First-principles data

CaScSb in P4/nmm by a learned potential, on slabs that it relaxed and DFT didn't → mean surface energy of the equilibrium shape, from slabs that a learned potential relaxed and DFT didn't 0.80 J/m², share of the equilibrium shape on its main form of face, from slabs that a learned potential relaxed and DFT didn't 48 %, flatness of the equilibrium shape, from slabs that a learned potential relaxed and DFT didn't 1.51, elongation of the equilibrium shape, from slabs that a learned potential relaxed and DFT didn't 1, sphericity of the equilibrium shape, from slabs that a learned potential relaxed and DFT didn't 0.89
NaDyPd6O8 in Pm-3 by HSE06 (remark: 4f levels left out) → calculated band gap 0.47 eV
V2CrFe in P4/mmm by r²SCAN → mean Bader basin volume (V) 11.1 Å³, mean Bader basin volume (Cr) 13.7 Å³, mean Bader basin volume (Fe) 14.9 Å³
BaMn2FeSi2O9 in C2, T/K = 300 by r2SCAN+U → median free path (heat carriers) 3.9 nm, median speed (heat carriers) 2.5 km/s, median lifetime (heat carriers) 1.7 ps